CsPaPuO6 in Imma by r2SCAN meta-GGA -> density 6.66 g/cm³
Ca2PtGa7 in P-4m2 by r2SCAN meta-GGA -> density 6.59 g/cm³
NbMo2O8 in P-3m1 by r2SCAN meta-GGA -> density 3.87 g/cm³, energy above competing phases 77 meV/atom, cohesive energy 5.96 eV/atom, states at Fermi level 0.29 per eV per atom
GeV2O7 in P2_1/c by r²SCAN+rVV10 -> density 3.25 g/cm³, energy above competing phases 42 meV/atom, cohesive energy 5.67 eV/atom
melt-quenched amorphous Te0.45Ge0.24Si0.16Sb0.15 by r²SCAN+rVV10 (remark: a learned potential made the glass) -> density 5.113 g/cm³, Young's modulus 28.170 GPa, mean coordination 2.977, mean bond length 2.636 Å, formation energy 0.067 eV/atom
tantalum monoarsenide (TaAs) in I4_1md by r2SCAN meta-GGA -> density 12.25 g/cm³, energy above competing phases -54 meV/atom, cohesive energy 6.05 eV/atom, states at Fermi level 0.05 per eV per atom
Hg3In2Te6 in C2 by r²SCAN+rVV10 -> density 6.95 g/cm³, energy above competing phases 2 meV/atom, cohesive energy 2.35 eV/atom
Ge5As5P24 in P-1 by r²SCAN+rVV10 -> density 3.34 g/cm³, cohesive energy 3.55 eV/atom